## monolayer InSe on a Ta(111) electrode
r2SCAN+rVV10 results
remark: the sheet didn't stay whole
unrelaxed separation energy per unit area: 5.50 J m-2
vertical distance between the monolayer and the surface: 1.10 Å
work function Φ of the contact: 3.85 eV
vacuum level (VL) shift due to the added sheet: 1.52 eV

## monolayer WSi₂N₄ on a Zn(0001) electrode
r2SCAN+rVV10 results
unrelaxed separation energy per unit area: 0.363 J m-2
vertical distance between the monolayer and the surface: 3.407 Å
work function Φ of the contact: 4.179 eV
vacuum level (VL) shift due to the added sheet: -0.358 eV

## monolayer PtSe2 on Pb(111)
r2SCAN+rVV10 results
unrelaxed separation energy per unit area: 0.507 J m-2
vertical distance between the monolayer and the surface: 3.06 Å
work function Φ of the contact: 3.91 eV

## monolayer WSe₂ on a Bi(0001) electrode
r2SCAN+rVV10 results
unrelaxed separation energy per unit area: 0.274 J m-2
vertical distance between the monolayer and the surface: 3.45 Å
work function Φ of the contact: 4.01 eV
vacuum level (VL) shift due to the added sheet: -0.0790 eV

## monolayer WSe₂ on an Ag(110) electrode
r2SCAN+rVV10 results
unrelaxed separation energy per unit area: 0.703 J m-2
vertical distance between the monolayer and the surface: 2.63 Å
work function Φ of the contact: 4.12 eV

## monolayer PtSe₂ on a Mg(0001) electrode
r2SCAN+rVV10 results
remark: the sheet didn't stay whole
unrelaxed separation energy per unit area: 1.38 J m-2
vertical distance between the monolayer and the surface: 2.23 Å
work function Φ of the contact: 3.74 eV
vacuum level (VL) shift due to the added sheet: 1.26 eV

## monolayer MoS2 on RuAl(110)
r2SCAN+rVV10 results
unrelaxed separation energy per unit area: 1.636 J m-2
vertical distance between the monolayer and the surface: 2.273 Å
work function Φ of the contact: 4.859 eV
vacuum level (VL) shift due to the added sheet: 0.093 eV

## monolayer Sb₂Te₃ on a Mo(110) electrode
r2SCAN+rVV10 results
remark: the sheet didn't stay whole
unrelaxed separation energy per unit area: 2.086 J m-2
vertical distance between the monolayer and the surface: 2.412 Å
work function Φ of the contact: 4.668 eV
vacuum level (VL) shift due to the added sheet: -0.330 eV